At the PET-OMat-S (machine-learned potential) level, Sn3Ge3Si4 (R3m) shows a cell volume V (hexagonal axes) of 774.3 Å³ and a number of formula units Z of 3. According to LDA, O1-NiO2 (P-3m1) (remark: doubtful: it relaxed to a cell whose proportions differ from the given one's by over 8%) has a cell volume of 27.67 Å³, a number of formula units Z of 1 and a volume per atom of 9.225 Å³. At the LDA level, HfCrC2 (R-3m) (remark: doubtful) shows a unit cell volume (hexagonal axes) of 118.8 Å³ and a number of formula units Z of 3. According to WC, RbScSe2 (R-3m) has a conventional cell volume (hexagonal axes) of 319.9 Å³ and a number of atoms in the cell of 12. At the MACE-MPA-0 (machine-learned potential) level, LiMgAs (F-43m) shows a unit cell volume of 240.7 Å³ and a number of formula units Z of 4. According to r²SCAN+rVV10, CsLi2BP2 (I4/mmm) has a volume of the conventional unit cell of 263.5 Å³, a number of formula units Z of 2 and a volume per atom of 21.96 Å³. At the PET-OMAD-S (machine-learned potential) level, Ca2PtPd (Fm-3m) shows a conventional cell volume (16 atoms) of 326.7 Å³. According to BEEF-vdW, Tl2Te3 (Cc) has a unit cell volume of 779.2 Å³ and a number of formula units Z of 4. According to LDA, Rb3BiCl6 (Fm-3m) has a unit cell volume (40 atoms) of 1416 Å³ and a volume per atom of 35.40 Å³. According to PET-OMat-S (machine-learned potential), HfCr2In (P4/mmm) (remark: not the ground state) has a unit cell volume of 67.59 Å³ and a number of atoms in the cell of 4. According to PET-MAD-S 1.6 (machine-learned potential), V2AuS4 (Imm2) has a volume of the conventional unit cell (14 atoms) of 267.5 Å³. According to LDA, Bi2SeS (R3m) has a unit cell volume (hexagonal axes) of 302.4 Å³ and a number of formula units Z of 3. At the LDA level, SrPbAlNbO6 (F-43m) shows a cell volume V of 460.8 Å³ and a number of atoms in the cell of 40. At the PET-OMat-S (machine-learned potential) level, In4N3As (P3m1) shows a volume of the conventional unit cell (Z = 1) of 151.1 Å³ and a volume per atom of 18.88 Å³. According to PBEsol, Ni5Au2Sb (I4/mmm) has a volume of the conventional unit cell of 209.2 Å³ and a number of atoms in the cell of 16. At the PBEsol level, NaClO3 (P213) shows a unit cell volume (20 atoms) of 285.0 Å³.